First-principles data

KBiTi₂O₆ in I4̄2m, #121 / r2SCAN meta-GGA / volume of the conventional unit cell 235.0 Å³ / number of formula units Z 2
Ag₂AsS₃ in Imm2, #44 / HSEsol (remark: doubtful: it relaxed to a cell whose proportions differ from the given one's by over 8%) / conventional cell volume 263.9 Å³ / number of atoms in the cell 12